DFT results

With r2SCAN+rVV10 shifted to the HSE06 gap, we obtain for Ag3GdCl6 (space group C2, no. 5) a refractive index at long wavelengths of 1.89, an electronic permittivity of 3.59, a refractive index at 589 nm of 1.93, a birefringence at long wavelengths of 0.023, a birefringence at 589 nm of 0.026 and a Abbe number of 33.
Calculations on Zn3CuRh4 (space group I4/mmm, no. 139) with DFT-r2SCAN yield a resistivity times mean free path along worst axis of 10.5 ×10⁻¹⁶ Ω m².
Calculations on C12H18Mn3N4O18 (space group P-1, no. 2) with r2SCAN+U+rVV10 yield an elastic constant (C24) of 3.4 GPa, an elastic constant (C25) of -2.3 GPa, an elastic constant (C26) of 15.0 GPa, an elastic constant (C34) of -1.8 GPa, an elastic constant (C35) of -15.4 GPa and an elastic constant (C36) of 1.9 GPa.
With r2SCAN+rVV10 with HSE06 band edges, we obtain for Ca4As2O(001) grown on ZrSe2(0001) a valence offset (film less substrate) of 0.368 eV and a conduction offset (film less substrate) of 1.38 eV.
Calculations on GdLa2O3 (space group P-3m1, no. 164) with r2SCAN, harmonic yield a top of the phonon spectrum by r2SCAN of 371 cm⁻¹, a lowest phonon among the waves that double the cell (negative if imaginary) by r2SCAN of 56 cm⁻¹, a ratio of the lowest phonon gap's upper edge to its lower (1 if there is no gap) by r2SCAN of 1.58 and a harmonic heat capacity per volume at 298 K by r2SCAN of 2.287 MJ/(m³·K).
Calculations on Mg2ZrIr3 (space group Cmmm) with DFT-r2SCAN yield a reflectance (450 nm) of 46 %, a reflectance (550 nm) of 53 %, a reflectance (633 nm) of 57 % and a reflectance (650 nm) of 58 %.
Calculations on Sb2STe2 (space group P2/m) (+2% uniaxial strain along [010]) with HLE17 yield an onset of strong absorption (10 per μm) of 1.102 eV, a reflectance at 589 nm of 62.10 %, a refractive index at 589 nm of 5.234, an extinction coefficient at 589 nm of 4.047, a refractive index at 193 nm of 1.125 and an extinction coefficient at 193 nm of 1.344.
Calculations on a (100)-oriented Ag3Te surface (space group I4/mmm, no. 139) (4.3 Å thick film) with EV93 yield a surface ionization energy of 3.56 eV.